Task: estimate the r²SCAN result for TlNbO3 (Ima2).
Answer: total spin moment 0.00 μB/formula unit

Q: What does r²SCAN give for SiO2 (silicon(IV) oxide) (Pna21)?
A: The total spin moment is 0.00 μB/formula unit.

Task: estimate the GGA-PBEsol result for TiVRu2 (Fm-3m).
Answer: total spin moment 0.00 μB/formula unit

Q: What does r²SCAN give for MgAl2O4 (magnesium aluminium oxide) (P213)?
A: The total spin moment is 0.00 μB/formula unit.

Task: estimate the GGA-PBEsol result for Mn2NiSi (P4/mmm) (remark: another spin order may be lower).
Answer: total spin moment 3.81 μB/formula unit

Q: What does PBE+U give for RbAgNiO2 (Cccm)?
A: The total spin moment is 0.00 μB/formula unit.

Q: What does HSE give for Er2S3 (dierbium trisulfide) (Pnma) (remark: 4f moments left out)?
A: The total spin moment is 0.00 μB/formula unit.

Task: estimate the r2SCAN0 result for LiSr15(O2)16 (C2) (remark: the magnetic order is undecided).
Answer: total spin moment 1.00 μB/formula unit

Q: What does GGA-PBEsol give for TiTaRuCo (P4mm) (remark: another spin order may be lower)?
A: The total spin moment is 1.49 μB/formula unit.

Task: estimate the r²SCAN result for Ba6Sr3In (P21/m).
Answer: total spin moment 0.00 μB/formula unit

Task: estimate the HSE result for PbFe2HfO6 (Pmn21) (remark: not the ground state).
Answer: total spin moment 10.0 μB/formula unit

Task: estimate the r²SCAN result for BaPdZn (P4/nmm).
Answer: total spin moment 0.00 μB/formula unit